Simulation summary

1. Pd2CoCs2S4 (space group Fmmm): r2SCAN+rVV10 S 3p electron count per atom (filled states) 4.7, S 3p-band center vs. VBM (occupied states) -3.63 eV
2. C5H7N3S (space group P21/c): r2SCAN+rVV10 S 3p electron count per atom (filled states) 4.0, S 3p-band center vs. VBM (occupied states) -2.63 eV